Calculated properties

tetragonal Ti4NbC4 [I4/m] by r2SCAN => volume of the unit cell (18 atoms) 206.8 Å³
tetragonal RbCuMnS2 [I-4m2] by PBEsol => unit-cell volume 206.8 Å³, number of formula units Z 2, volume per atom 20.68 Å³
Li [Fm-3m] by HSE06 => volume of the unit cell 81.83 Å³, number of atoms in the cell 4, volume per atom 20.46 Å³
tetragonal diiron boride [I4/mcm] by r2SCAN => volume of the conventional unit cell (12 atoms) 109.8 Å³
monoclinic LiAlGeSiN4 [Pc] by r2SCAN => unit-cell volume 326.1 Å³, number of atoms in the cell 32
BaSrMoO4 [I4mm] by PET-OMat-S (machine-learned potential) => volume of the unit cell (14 atoms) 221.3 Å³
rhombohedral BaLa2ZrO6 [R3] by mBEEF => volume of the conventional unit cell (hexagonal axes) 510.5 Å³, number of formula units Z 3, volume per atom 17.02 Å³
tetragonal Si2GeSn [P-4m2] by PBE => cell volume 99.59 Å³, number of formula units Z 1, volume per atom 24.90 Å³
tetragonal Cs5Cd2As3 [I4/mmm] by r2SCAN => volume of the unit cell (Z = 2) 729.2 Å³
BaAcInS4 [P21/m] by r2SCAN+rVV10 => unit-cell volume 395.8 Å³, number of formula units Z 2
trigonal Hf2Ta3VC6 [P3m1] by SG4 => unit cell volume (12 atoms) 131.6 Å³, volume per atom 10.97 Å³
AcGaN2 [P3121] by r2SCAN => unit cell volume (Z = 3) 194.9 Å³
orthorhombic ordered In0.25Al0.75As [Amm2] by GFN1-xTB (tight binding) => unit cell volume 353.0 Å³, number of atoms in the cell 16
cubic Pt3Al [Pm-3m] by r2SCAN+SOC => unit cell volume (Z = 1) 58.71 Å³
orthorhombic ReMnGe3 [Pnc2] by r2SCAN => cell volume V 619.2 Å³, number of formula units Z 8
cubic HfFe4Ni [F-43m] by PBEsol => unit-cell volume (Z = 4) 294.6 Å³